crystal  symmetry  functional  result
CV2  P-3m1  GFN1-xTB (tight binding)  volume of the conventional unit cell 32.29 Å³; number of atoms in the cell 3; volume per atom 10.76 Å³
V2OTeI2  P4mm  r2SCAN+rVV10  volume of the conventional unit cell (6 atoms) 137.1 Å³
HfMoGe  Pnma  PET-OMat-S (machine-learned potential)  volume of the conventional unit cell (Z = 4) 207.3 Å³
MgV2O6  C2/c  DFT (PBEsol)  volume of the conventional unit cell 488.5 Å³; number of atoms in the cell 36; volume per atom 13.57 Å³
Ba2ZnO2Br2  C2/m  r2SCAN meta-GGA  volume of the conventional unit cell (14 atoms) 350.8 Å³
hcp Mg  -  DFT (PBEsol)  volume of the conventional unit cell 45.02 Å³; number of atoms in the cell 2; volume per atom 22.51 Å³
CoRu3  Cmmm  r2SCAN meta-GGA  volume of the conventional unit cell 103.3 Å³; number of atoms in the cell 8
Re2P  Pnma  optB88-vdW  volume of the conventional unit cell (12 atoms) 167.9 Å³
TaWC  Cm  HSE06 hybrid DFT  volume of the conventional unit cell 233.0 Å³; number of atoms in the cell 18
RhSiTe  P-3m1  r2SCAN+rVV10  volume of the conventional unit cell (6 atoms) 123.2 Å³; volume per atom 20.54 Å³
B33 ZrNi  Cmcm  MACE-MPA-0 (machine-learned potential)  volume of the conventional unit cell 134.7 Å³; number of formula units Z 4
In2Ga3BAs6  Pm  PET-OMAD-S (machine-learned potential)  volume of the conventional unit cell (Z = 1) 273.0 Å³
Ba2CePuO6  Fm-3m  r2SCAN meta-GGA  volume of the conventional unit cell (40 atoms) 687.8 Å³
MgB4  Pnma  HSE06 hybrid DFT  volume of the conventional unit cell 176.5 Å³; number of formula units Z 4; volume per atom 8.825 Å³
PtSi2P2  Cc  r2SCAN+rVV10  volume of the conventional unit cell 340.6 Å³; number of atoms in the cell 20
Ba2Li6In  P-3m1  r2SCAN+D4+SOC  volume of the conventional unit cell 262.2 Å³; number of atoms in the cell 9; volume per atom 29.13 Å³
Sr2NiO3F  P4/nmm  r2SCAN meta-GGA  volume of the conventional unit cell 186.0 Å³; number of atoms in the cell 14
Mg2CrAu  Fm-3m  r2SCAN meta-GGA  volume of the conventional unit cell (Z = 4) 281.0 Å³
VNbSe4  Cmmm  DFT (PBE)  volume of the conventional unit cell 270.5 Å³; number of atoms in the cell 12
Dy2Co3Si5  Ibam  r2SCAN meta-GGA  volume of the conventional unit cell (Z = 4) 584.0 Å³; volume per atom 14.60 Å³
Y2Ag7O2IBr7Cl  I4mm  r2SCAN meta-GGA  volume of the conventional unit cell (Z = 2) 934.0 Å³
Sn2CSe6  C222  DFT (PBEsol)  volume of the conventional unit cell (18 atoms) 593.5 Å³; volume per atom 32.97 Å³
Rb2K3IO6  C2/m  r2SCAN meta-GGA  volume of the conventional unit cell (24 atoms) 430.1 Å³; volume per atom 17.92 Å³
gudmundite (FeSbS)  -  r2SCAN meta-GGA  volume of the conventional unit cell 197.5 Å³; number of formula units Z 4
Ta  P63/mmc  PET-OMat-S (machine-learned potential)  volume of the conventional unit cell 225.9 Å³; number of atoms in the cell 12
Ca3MgGe6  Pm  HISS  volume of the conventional unit cell 264.4 Å³; number of formula units Z 1; volume per atom 26.44 Å³
ScHfZn2  Fm-3m  r2SCAN meta-GGA  volume of the conventional unit cell 288.0 Å³; number of formula units Z 4
Zr2IrCo3  R-3m  DFT (PBEsol)  volume of the conventional unit cell (hexagonal axes) 252.3 Å³; number of atoms in the cell 18
Ta2Nb2CN  P3m1  r2SCAN meta-GGA  volume of the conventional unit cell (6 atoms) 82.37 Å³
NaHS  I4mm  r2SCAN meta-GGA  volume of the conventional unit cell 111.8 Å³; number of formula units Z 2
L10 NiPt  P4/mmm  HSEsol  volume of the conventional unit cell 26.25 Å³; number of formula units Z 1
BaAgNiAl5  C2/m  r2SCAN meta-GGA  volume of the conventional unit cell 622.2 Å³; number of formula units Z 4; volume per atom 19.45 Å³